Computed values

r2SCAN predicts that Ag2InSn (P4/mmm, no. 123) has a mean Bader charge on silver atoms of -0.14 e, a mean Bader charge on indium atoms of 0.25 e and a mean Bader charge on tin atoms of 0.03 e.
r2SCAN+rVV10 predicts that C24H22Mn3N28 (C2) has a mean Bader charge on manganese atoms of 1.53 e, a mean Bader charge on carbon atoms of 0.33 e, a mean Bader charge on nitrogen atoms of -0.58 e and a mean Bader charge on hydrogen atoms of 0.17 e.